DFT results

rhombohedral zinc indium gallium oxide (ZnInGaO$_4$) (No. 160), substitutional Ce impurity at the Zn site by HSE (remark: further charges may be stable) -> ZPL (h⁺ capture at q = +1) 2.12 eV, lattice relaxation energy for hole capture by the +1 charge state 1.10 eV, average phonon energy for hole capture in charge state +1 69 meV, Huang–Rhys factor S (lower bound, hole capture, q = +1) 15.9, ΔE$_b$ (classical, nonradiative hole capture, q = +1) 0.24 eV, vertical emission energy for radiative hole capture by the +1 state 1.03 eV
monoclinic BCuSSe (No. 9), S vacancy by r²SCAN with HSE06 band edges -> ZPL (h⁺ capture at q = -1) 1.21 eV, lattice relaxation energy for hole capture by the -1 charge state 0.20 eV, average phonon energy for hole capture in charge state -1 48 meV, Huang–Rhys factor S (lower bound, hole capture, q = -1) 4.2, ΔE$_b$ (classical, nonradiative hole capture, q = -1) 1.28 eV, vertical emission energy for radiative hole capture by the -1 state 1.01 eV
monoclinic CaO$_6$P$_2$ (No. 9), substitutional Mg impurity at the Ca site, at (-0.0, 0.43, 0.51), Wyckoff 4a by r²SCAN with HSE06 band edges -> zero-phonon transition energy for electron capture by the q = +1 defect 6.32 eV, Franck–Condon relaxation energy on electron trapping by the +1 charge state 1.75 eV, ⟨ħω⟩ (e⁻ capture, initial q = +1) 76 meV, classical ΔE$_b$ for nonradiative electron capture at charge +1 2.99 eV, emission maximum assuming radiative electron capture by a center of charge +1 4.57 eV, luminescence band width at 300 K for capture of an electron by the defect with charge +1 0.91 eV
chalcopyrite AgGaSe$_2$, substitutional Co impurity at the Ga site by r²SCAN+rVV10 with HSE06 band edges -> zero-phonon transition energy for electron capture by the q = 0 defect 0.94 eV, Franck–Condon relaxation energy on electron trapping by the 0 charge state 0.11 eV, emission maximum assuming radiative electron capture by a center of charge 0 0.83 eV, luminescence band width at 300 K for capture of an electron by the defect with charge 0 0.18 eV
CsGaSe3 (P21/c), P on Se's site, site 4e at 0.05 0.68 0.86 by r²SCAN+rVV10 with HSE06 band edges -> zero-phonon transition energy for electron capture by the q = 0 defect 1.89 eV, Franck–Condon relaxation energy on electron trapping by the 0 charge state 1.18 eV, ⟨ħω⟩ (e⁻ capture, initial q = 0) 14 meV, S (Huang–Rhys, lower bound) for e⁻ capture at q = 0 82.3, classical ΔE$_b$ for nonradiative electron capture at charge 0 0.11 eV, emission maximum assuming radiative electron capture by a center of charge 0 0.71 eV
MgCrO4 (Cmcm), P on Cr's site by r²SCAN with HSE06 band edges (remark: further charges may be stable) -> zero-phonon transition energy for electron capture by the q = 0 defect 1.80 eV, Franck–Condon relaxation energy on electron trapping by the 0 charge state 0.76 eV, ⟨ħω⟩ (e⁻ capture, initial q = 0) 80 meV, S (Huang–Rhys, lower bound) for e⁻ capture at q = 0 9.5, classical ΔE$_b$ for nonradiative electron capture at charge 0 0.35 eV, emission maximum assuming radiative electron capture by a center of charge 0 1.03 eV
orthorhombic Cu$_2$MgS$_2$Se$_2$Si (No. 42), substitutional P impurity at the Si site by r²SCAN with HSE06 band edges -> ZPL (h⁺ capture at q = 0) 1.37 eV, lattice relaxation energy for hole capture by the 0 charge state 0.36 eV, average phonon energy for hole capture in charge state 0 28 meV, Huang–Rhys factor S (lower bound, hole capture, q = 0) 12.8, ΔE$_b$ (classical, nonradiative hole capture, q = 0) 0.72 eV, vertical emission energy for radiative hole capture by the 0 state 1.01 eV
hexagonal molybdenum telluride (MoTe$_2$) (No. 187), Mo antisite on the Te site, Wyckoff site 2g, x = 0, y = 0, z = 0.24 by r²SCAN+rVV10 with HSE06 band edges (remark: further charges may be stable) -> ZPL (h⁺ capture at q = -1) 0.79 eV, lattice relaxation energy for hole capture by the -1 charge state 0.14 eV, average phonon energy for hole capture in charge state -1 18 meV, Huang–Rhys factor S (lower bound, hole capture, q = -1) 8.1, ΔE$_b$ (classical, nonradiative hole capture, q = -1) 0.73 eV, vertical emission energy for radiative hole capture by the -1 state 0.65 eV
BaSi2-type BaGe$_2$, Ge vacancy, direct coordinates 0.42 0.25 0.59, Wyckoff symbol 4c by r²SCAN with HSE06 band edges -> zero-phonon transition energy for electron capture by the q = +1 defect 0.63 eV, Franck–Condon relaxation energy on electron trapping by the +1 charge state 0.16 eV, ⟨ħω⟩ (e⁻ capture, initial q = +1) 16 meV, S (Huang–Rhys, lower bound) for e⁻ capture at q = +1 10.1, classical ΔE$_b$ for nonradiative electron capture at charge +1 0.34 eV, emission maximum assuming radiative electron capture by a center of charge +1 0.47 eV
MgZnSeS (P3m1), Se vacancy by r²SCAN with HSE06 band edges (remark: further charges may be stable) -> zero-phonon transition energy for electron capture by the q = +2 defect 1.44 eV, Franck–Condon relaxation energy on electron trapping by the +2 charge state 1.26 eV, ⟨ħω⟩ (e⁻ capture, initial q = +2) 16 meV, S (Huang–Rhys, lower bound) for e⁻ capture at q = +2 77.7, classical ΔE$_b$ for nonradiative electron capture at charge +2 0.01 eV
orthorhombic ordered Ba$_{0.5}$Ca$_{0.5}$O (No. 62), substitutional Li impurity at the Ca site by r²SCAN with HSE06 band edges (remark: further charges may be stable) -> zero-phonon transition energy for electron capture by the q = 0 defect 3.40 eV, Franck–Condon relaxation energy on electron trapping by the 0 charge state 0.82 eV, ⟨ħω⟩ (e⁻ capture, initial q = 0) 43 meV, S (Huang–Rhys, lower bound) for e⁻ capture at q = 0 18.9, classical ΔE$_b$ for nonradiative electron capture at charge 0 2.03 eV, emission maximum assuming radiative electron capture by a center of charge 0 2.58 eV
hexagonal CaOSZn (No. 186), substitutional N impurity at the O site by r²SCAN with HSE06 band edges -> zero-phonon transition energy for electron capture by the q = 0 defect 2.19 eV, Franck–Condon relaxation energy on electron trapping by the 0 charge state 0.64 eV, ⟨ħω⟩ (e⁻ capture, initial q = 0) 39 meV, S (Huang–Rhys, lower bound) for e⁻ capture at q = 0 16.3, classical ΔE$_b$ for nonradiative electron capture at charge 0 0.93 eV, emission maximum assuming radiative electron capture by a center of charge 0 1.54 eV
NaLi3SiO4 (I41/a), Na vacancy by r²SCAN with HSE06 band edges (remark: further charges may be stable) -> zero-phonon transition energy for electron capture by the q = 0 defect 4.74 eV, Franck–Condon relaxation energy on electron trapping by the 0 charge state 1.47 eV, ⟨ħω⟩ (e⁻ capture, initial q = 0) 77 meV, classical ΔE$_b$ for nonradiative electron capture at charge 0 1.83 eV, emission maximum assuming radiative electron capture by a center of charge 0 3.28 eV, luminescence band width at 300 K for capture of an electron by the defect with charge 0 0.83 eV
monoclinic As$_2$S$_2$Se (No. 14), Se vacancy by r²SCAN+rVV10 with HSE06 band edges (remark: further charges may be stable) -> zero-phonon transition energy for electron capture by the q = +2 defect 1.06 eV, classical ΔE$_b$ for nonradiative electron capture at charge +2 0.02 eV
rhombohedral magnesium sulfide (MgS) (No. 160), substitutional Fe impurity at the Mg site, at (0, 0, 0), Wyckoff 3a by r²SCAN with HSE06 band edges -> zero-phonon transition energy for electron capture by the q = +1 defect 2.73 eV, Franck–Condon relaxation energy on electron trapping by the +1 charge state 0.48 eV, ⟨ħω⟩ (e⁻ capture, initial q = +1) 41 meV, S (Huang–Rhys, lower bound) for e⁻ capture at q = +1 11.8, classical ΔE$_b$ for nonradiative electron capture at charge +1 2.63 eV, emission maximum assuming radiative electron capture by a center of charge +1 2.25 eV
monoclinic C$_3$N$_6$Y$_2$ (No. 12), Y self-interstitial by r²SCAN with HSE06 band edges -> zero-phonon transition energy for electron capture by the q = +3 defect 1.90 eV, Franck–Condon relaxation energy on electron trapping by the +3 charge state 0.58 eV, ⟨ħω⟩ (e⁻ capture, initial q = +3) 74 meV, emission maximum assuming radiative electron capture by a center of charge +3 1.32 eV, luminescence band width at 300 K for capture of an electron by the defect with charge +3 0.51 eV
monoclinic barium hafnium oxide (Ba$_2$Hf$_3$O$_8$) (No. 12), substitutional Cl impurity at the O site, lattice site 4i, frac. coords [0.4, 0, 0.53] by r²SCAN with HSE06 band edges (remark: further charges may be stable) -> ZPL (h⁺ capture at q = 0) 4.90 eV, lattice relaxation energy for hole capture by the 0 charge state 1.26 eV, average phonon energy for hole capture in charge state 0 56 meV, Huang–Rhys factor S (lower bound, hole capture, q = 0) 22.7, ΔE$_b$ (classical, nonradiative hole capture, q = 0) 2.63 eV, vertical emission energy for radiative hole capture by the 0 state 3.64 eV
rhombohedral cesium lithium aluminum fluoride (Cs$_2$LiAl$_3$F$_{12}$) (No. 166), Li vacancy by r²SCAN with HSE06 band edges (remark: further charges may be stable) -> zero-phonon transition energy for electron capture by the q = 0 defect 6.49 eV, Franck–Condon relaxation energy on electron trapping by the 0 charge state 2.69 eV, ⟨ħω⟩ (e⁻ capture, initial q = 0) 64 meV, classical ΔE$_b$ for nonradiative electron capture at charge 0 1.33 eV, emission maximum assuming radiative electron capture by a center of charge 0 3.79 eV, luminescence band width at 300 K for capture of an electron by the defect with charge 0 1.06 eV
α-O$_5$V$_2$ (No. 59), substitutional Ti impurity at the vanadium site by r²SCAN+rVV10 with HSE06 band edges -> zero-phonon transition energy for electron capture by the q = 0 defect 1.91 eV, Franck–Condon relaxation energy on electron trapping by the 0 charge state 1.19 eV, ⟨ħω⟩ (e⁻ capture, initial q = 0) 71 meV, S (Huang–Rhys, lower bound) for e⁻ capture at q = 0 16.7, classical ΔE$_b$ for nonradiative electron capture at charge 0 0.11 eV
Sc2In4O9 (P-3c1), Mg on Sc's site by r²SCAN with HSE06 band edges (remark: further charges may be stable) -> zero-phonon transition energy for electron capture by the q = 0 defect 3.12 eV, Franck–Condon relaxation energy on electron trapping by the 0 charge state 1.06 eV, ⟨ħω⟩ (e⁻ capture, initial q = 0) 49 meV, S (Huang–Rhys, lower bound) for e⁻ capture at q = 0 21.3, classical ΔE$_b$ for nonradiative electron capture at charge 0 1.01 eV, emission maximum assuming radiative electron capture by a center of charge 0 2.06 eV
Ba2AsSe3Br (Pnma), O on Br's site by r²SCAN+rVV10 with HSE06 band edges (remark: further charges may be stable) -> zero-phonon transition energy for electron capture by the q = 0 defect 2.12 eV, Franck–Condon relaxation energy on electron trapping by the 0 charge state 0.73 eV, ⟨ħω⟩ (e⁻ capture, initial q = 0) 14 meV, S (Huang–Rhys, lower bound) for e⁻ capture at q = 0 51.8, classical ΔE$_b$ for nonradiative electron capture at charge 0 0.67 eV, emission maximum assuming radiative electron capture by a center of charge 0 1.39 eV
rhombohedral ordered In$_{1.5}$Al$_{0.5}$O$_3$ (No. 148), In vacancy by r²SCAN with HSE06 band edges -> zero-phonon transition energy for electron capture by the q = -2 defect 1.17 eV, Franck–Condon relaxation energy on electron trapping by the -2 charge state 1.06 eV, ⟨ħω⟩ (e⁻ capture, initial q = -2) 57 meV, S (Huang–Rhys, lower bound) for e⁻ capture at q = -2 18.7, classical ΔE$_b$ for nonradiative electron capture at charge -2 0.00 eV
FeAsS (P21/c), As vacancy by r²SCAN with HSE06 band edges (remark: further charges may be stable) -> ZPL (h⁺ capture at q = -1) 0.73 eV, lattice relaxation energy for hole capture by the -1 charge state 0.23 eV, vertical emission energy for radiative hole capture by the -1 state 0.49 eV
orthorhombic potassium gold selenide (KAuSe) (No. 63), substitutional N impurity at the Se site by r²SCAN+rVV10 with HSE06 band edges -> ZPL (h⁺ capture at q = -1) 1.64 eV, lattice relaxation energy for hole capture by the -1 charge state 0.29 eV, average phonon energy for hole capture in charge state -1 19 meV, Huang–Rhys factor S (lower bound, hole capture, q = -1) 15.0, ΔE$_b$ (classical, nonradiative hole capture, q = -1) 1.56 eV, vertical emission energy for radiative hole capture by the -1 state 1.35 eV
Sr3BiN (Pm-3m), O on Bi's site by r²SCAN+rVV10 with HSE06 band edges -> ZPL (h⁺ capture at q = 0) 0.49 eV, lattice relaxation energy for hole capture by the 0 charge state 0.39 eV, average phonon energy for hole capture in charge state 0 27 meV, Huang–Rhys factor S (lower bound, hole capture, q = 0) 14.1, ΔE$_b$ (classical, nonradiative hole capture, q = 0) 0.01 eV
rhombohedral magnesium tungsten oxide (Mg$_3$WO$_6$) (No. 148), substitutional Cl impurity at the O site, 18f site at (0.02, 0.2, 0.4) by r²SCAN with HSE06 band edges (remark: further charges may be stable) -> ZPL (h⁺ capture at q = 0) 3.64 eV, lattice relaxation energy for hole capture by the 0 charge state 1.03 eV, average phonon energy for hole capture in charge state 0 77 meV, Huang–Rhys factor S (lower bound, hole capture, q = 0) 13.4, ΔE$_b$ (classical, nonradiative hole capture, q = 0) 1.64 eV, vertical emission energy for radiative hole capture by the 0 state 2.61 eV
orthorhombic perovskite HfO$_3$Sr (No. 62), substitutional Li impurity at the Sr site by DD-RSH-CAM -> zero-phonon transition energy for electron capture by the q = 0 defect 5.31 eV, Franck–Condon relaxation energy on electron trapping by the 0 charge state 1.35 eV, ⟨ħω⟩ (e⁻ capture, initial q = 0) 52 meV, S (Huang–Rhys, lower bound) for e⁻ capture at q = 0 26.2, classical ΔE$_b$ for nonradiative electron capture at charge 0 2.89 eV, emission maximum assuming radiative electron capture by a center of charge 0 3.96 eV
tetragonal magnesium beryllium tin phosphide (MgBeSn$_2$P$_4$) (No. 82), Be vacancy by r²SCAN with HSE06 band edges -> zero-phonon transition energy for electron capture by the q = -1 defect 1.15 eV, Franck–Condon relaxation energy on electron trapping by the -1 charge state 1.00 eV
rhombohedral GeInTe$_3$ (No. 148), substitutional O impurity at the Te site by r²SCAN+rVV10 with HSE06 band edges -> ZPL (h⁺ capture at q = -2) 0.88 eV, lattice relaxation energy for hole capture by the -2 charge state 0.38 eV, average phonon energy for hole capture in charge state -2 16 meV, ΔE$_b$ (classical, nonradiative hole capture, q = -2) 0.17 eV, vertical emission energy for radiative hole capture by the -2 state 0.50 eV, FWHM at 300 K of the luminescence from hole capture by a centre of charge -2 0.33 eV
tetragonal strontium indium tantalum oxide (Sr$_2$InTaO$_6$) (No. 87), substitutional Mg impurity at the In site by r²SCAN with HSE06 band edges (remark: further charges may be stable; The perfect crystal gains by a distortion that a defect or a carrier set off in another calculation, so it is probably unstable at 0 K, and these numbers are for the undistorted form) -> zero-phonon transition energy for electron capture by the q = 0 defect 4.88 eV, Franck–Condon relaxation energy on electron trapping by the 0 charge state 1.25 eV, ⟨ħω⟩ (e⁻ capture, initial q = 0) 50 meV, S (Huang–Rhys, lower bound) for e⁻ capture at q = 0 25.0, classical ΔE$_b$ for nonradiative electron capture at charge 0 2.63 eV, emission maximum assuming radiative electron capture by a center of charge 0 3.63 eV
orthorhombic strontium tin oxide (Sr$_2$SnO$_4$) (No. 64), O self-interstitial by r²SCAN with HSE06 band edges (remark: further charges may be stable) -> ZPL (h⁺ capture at q = -2) 2.84 eV, lattice relaxation energy for hole capture by the -2 charge state 1.22 eV, average phonon energy for hole capture in charge state -2 33 meV, Huang–Rhys factor S (lower bound, hole capture, q = -2) 37.0, ΔE$_b$ (classical, nonradiative hole capture, q = -2) 0.54 eV, vertical emission energy for radiative hole capture by the -2 state 1.62 eV
monoclinic yttrium indium sulfide (YIn$_3$S$_6$) (No. 11), In antisite on the S site, on the 2e position, fractional coordinates 0.1, 0.25, 0.45 by r²SCAN with HSE06 band edges (remark: further charges may be stable; From another starting structure this defect rearranged the whole cell, so a lower form exists, its energies are upper limits, and its levels may be wrong) -> ZPL (h⁺ capture at q = +2) 1.46 eV, lattice relaxation energy for hole capture by the +2 charge state 0.47 eV, average phonon energy for hole capture in charge state +2 25 meV, Huang–Rhys factor S (lower bound, hole capture, q = +2) 19.2, ΔE$_b$ (classical, nonradiative hole capture, q = +2) 0.52 eV, vertical emission energy for radiative hole capture by the +2 state 0.99 eV